Computed values

Ba2NpO10P2 (space group C2/m, #12) / r2SCAN shifted to the HSE06 gap / refractive index in the long-wavelength limit 1.71 / clamped-ion dielectric permittivity ε(∞) 2.94 / refractive index at 589 nm 1.74 / birefringence Δn at long wavelengths 0.078 / birefringence Δn at 589 nm 0.072 / ν_d 44
AcCdCr2O8 (space group I-4m2, #119) / r2SCAN+U shifted to the HSE06 gap / refractive index in the long-wavelength limit 2.20 / clamped-ion dielectric permittivity ε(∞) 4.85 / refractive index at 589 nm 2.38 / birefringence Δn at long wavelengths 0.305 / birefringence Δn at 589 nm 1.792 / direct absorption onset at α = 1 μm⁻¹ 1.87 eV